Within r²SCAN, ScNbCo2Bi2 (Pmn21) (at 600 K) is found to have an a-axis lattice thermal conductivity of a single 100 nm grain of 3.8 W/m-K, a b-axis κ_ph within one 100 nm crystallite of 3.3 W/m-K and a lattice thermal conductivity along the c axis within a single 100 nm grain of 4.2 W/m-K.
Within r²SCAN, lithium aluminum diselenide (LiAlSe2) (Pna2_1) (temperature: 300 K) is found to have an a-axis lattice thermal conductivity of a single 100 nm grain of 4.3 W/m-K, a b-axis κ_ph within one 100 nm crystallite of 3.6 W/m-K and a lattice thermal conductivity along the c axis within a single 100 nm grain of 4.4 W/m-K.
Ca4SbAsO (I4mm) (temperature: 300 K) was studied in r²SCAN, where its a-axis lattice thermal conductivity of a single 100 nm grain equals 2.8 W/m-K, its b-axis κ_ph within one 100 nm crystallite equals 2.8 W/m-K and its lattice thermal conductivity along the c axis within a single 100 nm grain equals 1.6 W/m-K.
Within r²SCAN+U, BaMn(PO4)F2 (P2_1/c) (temperature: 300 K) is found to have an a-axis lattice thermal conductivity of a single 100 nm grain of 1.8 W/m-K, a b-axis κ_ph within one 100 nm crystallite of 0.81 W/m-K and a lattice thermal conductivity along the c axis within a single 100 nm grain of 1.6 W/m-K.
Sr2FeAlO6 (P4/mmm) (temperature: 600 K) was studied in r²SCAN+U (remark: metallic, and in good metals electrons carry most of the heat; the lattice part leaves out scattering by electrons, so may be too high), where its a-axis lattice thermal conductivity of a single 100 nm grain equals 3.6 W/m-K, its b-axis κ_ph within one 100 nm crystallite equals 3.6 W/m-K and its lattice thermal conductivity along the c axis within a single 100 nm grain equals 2.7 W/m-K.
Within r²SCAN, BiGaTeO6 (P312) (at 300 K) is found to have an a-axis lattice thermal conductivity of a single 100 nm grain of 4.3 W/m-K, a b-axis κ_ph within one 100 nm crystallite of 4.3 W/m-K and a lattice thermal conductivity along the c axis within a single 100 nm grain of 3.5 W/m-K.
PdSi4P4 (P1) (temperature: 300 K) was studied in r²SCAN, where its a-axis lattice thermal conductivity of a single 100 nm grain equals 4.8 W/m-K, its b-axis κ_ph within one 100 nm crystallite equals 5.1 W/m-K and its lattice thermal conductivity along the c axis within a single 100 nm grain equals 5.8 W/m-K.
Within r²SCAN+U, Zn2Mn3O8 (P6_3mc) (temperature: 600 K) is found to have an a-axis lattice thermal conductivity of a single 100 nm grain of 5.6 W/m-K, a b-axis κ_ph within one 100 nm crystallite of 5.6 W/m-K and a lattice thermal conductivity along the c axis within a single 100 nm grain of 2.8 W/m-K.
PtGaO4 (I4_1md) (temperature: 600 K) was studied in r²SCAN, where its a-axis lattice thermal conductivity of a single 100 nm grain equals 6.8 W/m-K, its b-axis κ_ph within one 100 nm crystallite equals 6.8 W/m-K and its lattice thermal conductivity along the c axis within a single 100 nm grain equals 7.7 W/m-K.
Ca2LaRuO6 (Pc) (temperature: 300 K) was studied in r²SCAN, where its a-axis lattice thermal conductivity of a single 100 nm grain equals 1.6 W/m-K, its b-axis κ_ph within one 100 nm crystallite equals 1.7 W/m-K and its lattice thermal conductivity along the c axis within a single 100 nm grain equals 1.6 W/m-K.
BiTeO4 (C2) (temperature: 300 K) was studied in r²SCAN, where its a-axis lattice thermal conductivity of a single 100 nm grain equals 1.3 W/m-K, its b-axis κ_ph within one 100 nm crystallite equals 0.78 W/m-K and its lattice thermal conductivity along the c axis within a single 100 nm grain equals 0.98 W/m-K.
Within r²SCAN+rVV10, Ba3GdInS6 (R-3c) (at 300 K) is found to have an a-axis lattice thermal conductivity of a single 100 nm grain of 1.2 W/m-K, a b-axis κ_ph within one 100 nm crystallite of 1.2 W/m-K and a lattice thermal conductivity along the c axis within a single 100 nm grain of 1.7 W/m-K.
Within r²SCAN, Lu6RuO12 (R-3) (temperature: 600 K) (remark: metallic, and in good metals electrons carry most of the heat; the lattice part leaves out scattering by electrons, so may be too high) is found to have an a-axis lattice thermal conductivity of a single 100 nm grain of 1.4 W/m-K, a b-axis κ_ph within one 100 nm crystallite of 1.4 W/m-K and a lattice thermal conductivity along the c axis within a single 100 nm grain of 1.6 W/m-K.
Within r²SCAN, Ca5VN5 (Pbcm) (temperature: 600 K) is found to have an a-axis lattice thermal conductivity of a single 100 nm grain of 2.1 W/m-K, a b-axis κ_ph within one 100 nm crystallite of 2.1 W/m-K and a lattice thermal conductivity along the c axis within a single 100 nm grain of 2.4 W/m-K.
Within r²SCAN, Ca2PdNbO6 (P21/m) (at 600 K) is found to have an a-axis lattice thermal conductivity of a single 100 nm grain of 2.5 W/m-K, a b-axis κ_ph within one 100 nm crystallite of 2.9 W/m-K and a lattice thermal conductivity along the c axis within a single 100 nm grain of 2.2 W/m-K.
ferric orthophosphate (FePO4) (Cmcm) (temperature: 600 K) was studied in r²SCAN+U, where its a-axis lattice thermal conductivity of a single 100 nm grain equals 4.3 W/m-K, its b-axis κ_ph within one 100 nm crystallite equals 3.3 W/m-K and its lattice thermal conductivity along the c axis within a single 100 nm grain equals 3.1 W/m-K.
Within r²SCAN, Y2HfO5 (Pnma) (temperature: 600 K) is found to have an a-axis lattice thermal conductivity of a single 100 nm grain of 1.8 W/m-K, a b-axis κ_ph within one 100 nm crystallite of 3.8 W/m-K and a lattice thermal conductivity along the c axis within a single 100 nm grain of 1.9 W/m-K.
Ca5In2Sb6 (Pbam) (temperature: 600 K) was studied in r²SCAN+rVV10, where its a-axis lattice thermal conductivity of a single 100 nm grain equals 0.53 W/m-K, its b-axis κ_ph within one 100 nm crystallite equals 0.58 W/m-K and its lattice thermal conductivity along the c axis within a single 100 nm grain equals 0.89 W/m-K.
CaMg4S5 (C2/m) (temperature: 300 K) was studied in r²SCAN, where its a-axis lattice thermal conductivity of a single 100 nm grain equals 4.4 W/m-K, its b-axis κ_ph within one 100 nm crystallite equals 5.3 W/m-K and its lattice thermal conductivity along the c axis within a single 100 nm grain equals 4.2 W/m-K.
olivine-type NaTbGeO4 (temperature: 300 K) was studied in r²SCAN, where its a-axis lattice thermal conductivity of a single 100 nm grain equals 2.4 W/m-K, its b-axis κ_ph within one 100 nm crystallite equals 3.7 W/m-K and its lattice thermal conductivity along the c axis within a single 100 nm grain equals 2.6 W/m-K.
Within r²SCAN, MgSn2O5 (Cmcm) (temperature: 600 K) is found to have an a-axis lattice thermal conductivity of a single 100 nm grain of 3.6 W/m-K, a b-axis κ_ph within one 100 nm crystallite of 3.0 W/m-K and a lattice thermal conductivity along the c axis within a single 100 nm grain of 3.4 W/m-K.
Within r²SCAN, magnesium boronitride (Mg3BN3) (P6_3/m) (temperature: 600 K) is found to have an a-axis lattice thermal conductivity of a single 100 nm grain of 5.2 W/m-K, a b-axis κ_ph within one 100 nm crystallite of 5.2 W/m-K and a lattice thermal conductivity along the c axis within a single 100 nm grain of 4.7 W/m-K.
Within r²SCAN+rVV10, Ba2MnSe3 (Pnma) (temperature: 600 K) is found to have an a-axis lattice thermal conductivity of a single 100 nm grain of 0.73 W/m-K, a b-axis κ_ph within one 100 nm crystallite of 1.2 W/m-K and a lattice thermal conductivity along the c axis within a single 100 nm grain of 0.65 W/m-K.
HgCd3S4 (Pmn2_1) (temperature: 300 K) was studied in r²SCAN+rVV10, where its a-axis lattice thermal conductivity of a single 100 nm grain equals 1.3 W/m-K, its b-axis κ_ph within one 100 nm crystallite equals 1.1 W/m-K and its lattice thermal conductivity along the c axis within a single 100 nm grain equals 1.3 W/m-K.
GaTaO4 (Pna21) (at 300 K) was studied in r²SCAN, where its a-axis lattice thermal conductivity of a single 100 nm grain equals 2.5 W/m-K, its b-axis κ_ph within one 100 nm crystallite equals 3.2 W/m-K and its lattice thermal conductivity along the c axis within a single 100 nm grain equals 3.7 W/m-K.
Within r²SCAN+rVV10, KSnAs (P6_3mc) (temperature: 600 K) is found to have an a-axis lattice thermal conductivity of a single 100 nm grain of 1.4 W/m-K, a b-axis κ_ph within one 100 nm crystallite of 1.4 W/m-K and a lattice thermal conductivity along the c axis within a single 100 nm grain of 0.85 W/m-K.
Within r²SCAN, YScOSe2 (P4/nmm) (temperature: 300 K) is found to have an a-axis lattice thermal conductivity of a single 100 nm grain of 6.7 W/m-K, a b-axis κ_ph within one 100 nm crystallite of 6.7 W/m-K and a lattice thermal conductivity along the c axis within a single 100 nm grain of 1.3 W/m-K.
Ba2OTe (Cmcm) (temperature: 300 K) was studied in r²SCAN+rVV10, where its a-axis lattice thermal conductivity of a single 100 nm grain equals 1.6 W/m-K, its b-axis κ_ph within one 100 nm crystallite equals 1.0 W/m-K and its lattice thermal conductivity along the c axis within a single 100 nm grain equals 1.0 W/m-K.
Within r²SCAN, La4O4S3 (Amm2) (temperature: 300 K) is found to have an a-axis lattice thermal conductivity of a single 100 nm grain of 4.0 W/m-K, a b-axis κ_ph within one 100 nm crystallite of 5.4 W/m-K and a lattice thermal conductivity along the c axis within a single 100 nm grain of 1.9 W/m-K.
NaNbS6 (Cc) (temperature: 300 K) was studied in r²SCAN, where its a-axis lattice thermal conductivity of a single 100 nm grain equals 0.44 W/m-K, its b-axis κ_ph within one 100 nm crystallite equals 0.45 W/m-K and its lattice thermal conductivity along the c axis within a single 100 nm grain equals 1.7 W/m-K.
Within r²SCAN+U, Y2MnO4(AsO4) (I-4m2) (temperature: 300 K) is found to have an a-axis lattice thermal conductivity of a single 100 nm grain of 5.9 W/m-K, a b-axis κ_ph within one 100 nm crystallite of 5.9 W/m-K and a lattice thermal conductivity along the c axis within a single 100 nm grain of 9.3 W/m-K.
Within r²SCAN+U, CrBO3 (R-3c) (at 600 K) is found to have an a-axis lattice thermal conductivity of a single 100 nm grain of 15 W/m-K, a b-axis κ_ph within one 100 nm crystallite of 15 W/m-K and a lattice thermal conductivity along the c axis within a single 100 nm grain of 14 W/m-K.